DFT results

When TlGeSbO₆ [P312] is calculated with DFT-r2SCAN, the magnetic moment is 0.00 μB per formula unit.
We ran DFT-PBE on Ta₂VO₆ [Cmmm] (remark: another spin order may be lower) and found that its magnetic moment is 2.53 μB per formula unit.
We ran HISS on Ru2CoPt4Ti [P4/mmm] (remark: not the ground state) and found that its magnetic moment is 6.25 μB per formula unit.
We ran DFT-r2SCAN on Ga₂Si₂O₇ [C2/m] and found that its magnetic moment is 0.00 μB per formula unit.
We ran DFT-PBEsol on Mg₃Au [Pm3̄m] and found that its magnetic moment is 0.00 μB per formula unit.
We ran DFT-r2SCAN on CaGa₂N₂ [R3̄m] and found that its magnetic moment is 0.00 μB per formula unit.
We ran DFT-HSE06 on NaAuF₄ [I4/mcm] and found that its magnetic moment is 0.00 μB per formula unit.
When cubic perovskite AgNiF₃ is calculated with r²SCAN+U, the magnetic moment is 0.00 μB per formula unit.
We ran DFT-PBEsol on Co8Sn [I4/mmm] and found that its magnetic moment is 11.26 μB per formula unit.
We ran r²SCAN+rVV10 on NbSBr [F4̄3m] (remark: the magnetic order is undecided) and found that its magnetic moment is 0.00 μB per formula unit.
When Pd2SnGe [P21/m] is calculated with DFT-r2SCAN, the magnetic moment is 0.00 μB per formula unit.
We ran DFT-PBE on NaCuMn₂S₃ [Fmmm] and found that its magnetic moment is 0.00 μB per formula unit.
We ran DFT-r2SCAN on Th₂OsGa [Fm3̄m] and found that its magnetic moment is 0.00 μB per formula unit.
We ran DFT-r2SCAN on YFeGe₃ [I4mm] and found that its magnetic moment is 0.54 μB per formula unit.
We ran r²SCAN+SOC on MnIrO₄ [P2/m] (remark: another spin order may be lower) and found that its magnetic moment is 2.30 μB per formula unit.
When Zn2GeTe4 [I-4] is calculated with DFT-HSE06, the magnetic moment is 0.00 μB per formula unit.
When Tl3Ac2Br15 [R32] is calculated with r²SCAN+rVV10, the magnetic moment is 0.00 μB per formula unit.
We ran TASK on KLa2RuO6 [C2/m] (remark: not the ground state) and found that its magnetic moment is 3.00 μB per formula unit.
We ran LAK on ThCu2P2 [P-3m1] and found that its magnetic moment is 0.00 μB per formula unit.
We ran DFT-HSE06 on NaMnF₄ [C2/c] and found that its magnetic moment is 0.00 μB per formula unit.
When MgIn₂SnO₆ [R3] is calculated with DFT-HSE06, the magnetic moment is 0.00 μB per formula unit.
We ran DFT-r2SCAN on CrPt₂Ni₂ [C2/m] (remark: not the ground state) and found that its magnetic moment is 4.63 μB per formula unit.
When Li₂NiO₂ [P3̄m1] is calculated with LAK (remark: other calculations of this phase find no net moment), the magnetic moment is 2.0 μB per formula unit.
When alpha-MnS [Fm3̄m] is calculated with DFT-r2SCAN, the magnetic moment is 0.00 μB per formula unit.